## monoclinic Hg2Zn2(SO4)3 (Cc)
r2SCAN+rVV10 results
unit cell volume: 994.1 Å³
number of formula units Z: 4

## Pd2SnGe (Pmn21)
PET-MAD-S 1.6 (machine-learned potential) results
unit cell volume: 142.5 Å³
number of formula units Z: 2

## rhombohedral TlOCl (R-3m)
rev-vdW-DF2 results
unit cell volume (hexagonal axes): 347.8 Å³
number of atoms in the cell: 18

## ilmenite-type ZnTiO3 (R-3)
HSE06 hybrid DFT results
unit cell volume (hexagonal axes): 309.4 Å³
number of formula units Z: 6
volume per atom: 10.31 Å³

## Sc6HfZr2 (Amm2)
DFT (PBEsol) results
unit cell volume (36 atoms): 826.6 Å³
volume per atom: 22.96 Å³

## Y3Sc2InN6 (C2/m)
DFT (PBEsol) results
unit cell volume: 312.9 Å³
number of formula units Z: 2
volume per atom: 13.04 Å³

## cubic potassium silver oxide (KAgO) (F-43m)
RPBE results
unit cell volume: 248.9 Å³
number of atoms in the cell: 12

## tetragonal Cr-Co compound CrCo3 (I4/mmm)
DFT (PBEsol) results
remark: doubtful
unit cell volume: 82.09 Å³
number of formula units Z: 2

## monoclinic Na2CdGe2Se6 (Cc)
r2SCAN+rVV10 results
unit cell volume (Z = 4): 1194 Å³

## VMoN2 (P-3m1)
DFT (PBEsol) results
unit cell volume: 36.50 Å³
number of atoms in the cell: 4
volume per atom: 9.124 Å³

## monoclinic Ba2CaNbO5(OH) (Cm)
r2SCAN meta-GGA results
unit cell volume: 313.5 Å³
number of formula units Z: 2

## tetragonal Ba-Cu-Au-Al compound Ba2CuAu3Al4 (P-4m2)
r2SCAN meta-GGA results
unit cell volume (10 atoms): 222.8 Å³

## cubic Ca-Co-Pt compound Ca8CoPt (Fm-3m)
DFT (PBEsol) results
unit cell volume (40 atoms): 1340 Å³
volume per atom: 33.49 Å³

## wurtzite ZnTe (P63mc)
DFT (PBE) results
unit cell volume: 118.3 Å³
number of atoms in the cell: 4

## monoclinic In2Ga2SbAs3 (Pm)
PET-OMat-S (machine-learned potential) results
unit cell volume: 225.6 Å³
number of formula units Z: 1
volume per atom: 28.20 Å³

## monoclinic MoTlOCl4 (C2)
rVV10 results
unit cell volume: 335.2 Å³
number of atoms in the cell: 14